[DFT-r2SCAN] PdCr3N (#115), neutral nitrogen vacancy (V_N), N-rich: defect formation energy = 2.61 eV
[r2SCAN+rVV10+SOC] Sn2Al3RuY3 (#157), neutral ruthenium on the aluminum site (Ru_Al), 27-atom cell, from the pure elements (remark: doubtful: it includes the strain energy of another functional's geometry): defect formation energy = 1.48 eV
[MS-B86bl] Ga3NPAs (#156), neutral hydrogen in an interstitial position (H_i), 48-atom cell, from the pure elements (remark: doubtful: it includes the strain energy of another functional's geometry): defect formation energy = -0.07 eV
[DFT-r2SCAN] MgZnSi2As4 (I-4), neutral Mg vacancy, Mg-rich: defect formation energy = 3.49 eV
[DFT-PBEsol] Ti2Ir2In (P4/mbm), neutral Ir vacancy, 40-atom cell, from the pure elements: defect formation energy = 2.31 eV
[r2SCAN+D3(BJ)-ATM] BiAuCs2 (#63), neutral cesium vacancy (V_Cs), 32-atom cell, from the pure elements: defect formation energy = 1.60 eV
[DFT-r2SCAN] Zn5Ir6Ge (#65), neutral zinc vacancy (V_Zn) (site 3 of 3), 36-atom cell, from the pure elements: defect formation energy = 2.60 eV
[DFT-r2SCAN] FeCo5Ni12 (Cmmm), neutral Fe-on-Co antisite (site 2 of 3), 36-atom cell, from the pure elements: defect formation energy = -0.35 eV
[DFT-r2SCAN] tolovkite (IrSbS), neutral iridium vacancy (V_Ir), Ir-rich: defect formation energy = 3.60 eV
[SCAN] SnSi3 (Pm), neutral Sn vacancy (site 1 of 3), 24-atom cell, Si-rich (remark: doubtful: it includes the strain energy of another functional's geometry): defect formation energy = 1.41 eV
[PET-OMat-S (machine-learned potential)] Mo5WNb4 (#123), neutral molybdenum vacancy (V_Mo) (site 1 of 3), 40-atom cell, from the pure elements: defect formation energy = 2.78 eV
[DFT-HSE06] CdZn3Se4 (P-43m), neutral Se vacancy, Se-rich: defect formation energy = 3.44 eV
[DFT-r2SCAN] Mo2Cu3O9 (#2), neutral oxygen vacancy (V_O), site 2i at 0.03 0.02 0.33, O-rich: defect formation energy = 2.43 eV
[SOGGA11] NiBa4SbO8 (#65), neutral oxygen vacancy (V_O) (next to 1 Sb), 28-atom cell, from the pure elements (remark: doubtful: it includes the strain energy of another functional's geometry): defect formation energy = 2.77 eV
[DFT-r2SCAN] Co2FeGa (Fm-3m), neutral Co vacancy, Co-rich: defect formation energy = 1.30 eV
[r2SCAN+SOC] cubic potassium hexabromoiridate(IV), neutral potassium self-interstitial (K_i), 36-atom cell, from the pure elements (remark: doubtful: it includes the strain energy of another functional's geometry): defect formation energy = -2.86 eV
[LAK] Al8Ag4CaSi (#99), neutral silicon on the silver site (Si_Ag) (site 4 of 4), 28-atom cell, from the pure elements (remark: doubtful: it includes the strain energy of another functional's geometry): defect formation energy = -0.01 eV
[PET-OMat-S (machine-learned potential)] Al3Cu7Ru2 (#156), neutral aluminum on the ruthenium site (Al_Ru) (next to 4 Al, 9 Cu and 1 Ru), 36-atom cell, from the pure elements: defect formation energy = -1.28 eV
[MACE-MPA-0 (machine-learned potential)] KAgF4 (I4/mcm), neutral K vacancy, 24-atom cell, from the pure elements (remark: doubtful): defect formation energy = 6.00 eV
[MACE-MPA-0 (machine-learned potential)] NiCo3Mn4 (#123), neutral cobalt on the manganese site (Co_Mn) (next to 4 Co and 4 Ni), 32-atom cell, from the pure elements: defect formation energy = 0.67 eV
[PET-OMat-S (machine-learned potential)] ScTiPd6 (P4/mmm), neutral Pd vacancy (next to 8 Pd and 4 Ti), 32-atom cell, from the pure elements: defect formation energy = 1.93 eV
[DFT-HSE06] K2IrO4 (C2/m), neutral Ir vacancy, 28-atom cell, from the pure elements (remark: doubtful: it includes the strain energy of another functional's geometry): defect formation energy = 8.53 eV
[vdW-DF2] Sn2InSe4 (#122), neutral tin on the indium site (Sn_In), 28-atom cell, from the pure elements (remark: doubtful: it includes the strain energy of another functional's geometry): defect formation energy = 0.24 eV
[DFT-r2SCAN] L12 ZrPt3 (Pm-3m), neutral Pt vacancy, Pt-rich: defect formation energy = 2.18 eV